Calculated properties

rhombohedral RbGaC₂O₆ (R3̄) by HSE06 hybrid DFT -> volume of the conventional unit cell (hexagonal axes, 30 atoms) 384.7 Å³
orthorhombic ordered TiGe₀.₅Si₁.₅ (Pmm2) by BEEF-vdW -> unit cell volume 87.78 Å³, number of atoms in the cell 6